Simulation summary

Task: estimate the r²SCAN result for rubidium ozonide (space group No. 4).
Answer: total magnetic moment per formula unit 0.00 μB

Task: estimate the r²SCAN result for Mo3Np2Si4 (space group No. 14).
Answer: magnetic moment 6.86 μB per formula unit

Q: What does r²SCAN give for PtCrTe4 (space group No. 10) (remark: other calculations of this phase find no net moment)?
A: The magnetic moment is 2.77 μB/formula unit.

Task: estimate the r²SCAN result for Cu3TaSr2P4 (space group No. 132).
Answer: total spin moment 0.00 μB/formula unit

Q: What does r²SCAN give for In2MgGeN4 (space group No. 121)?
A: The magnetic moment is 0.00 μB per formula unit.

Q: What does r²SCAN give for Zn5Ni3 (space group No. 123)?
A: The total magnetic moment per formula unit is 0.00 μB.

Q: What does r²SCAN give for Co3La2O2Se4 (space group No. 115)?
A: The magnetic moment per formula unit is 0.00 μB.

Task: estimate the r2SCAN+rVV10 result for MgCaRb2Cl6 (space group No. 87).
Answer: total magnetic moment 0.00 μB/formula unit

Q: What does GGA-PBE give for Cu2CdO3 (space group No. 119) (remark: another spin order may be lower)?
A: The total spin moment is 1.95 μB per formula unit.

Q: What does r²SCAN give for In2SeS (space group P4/mmm)?
A: The total magnetic moment is 0.00 μB per formula unit.

Q: What does r²SCAN give for Na2AlSi3ON5 (space group P31)?
A: The magnetic moment per formula unit is 0.00 μB.

Q: What does r²SCAN give for VLiF6 (space group No. 12)?
A: The magnetic moment is 0.00 μB/formula unit.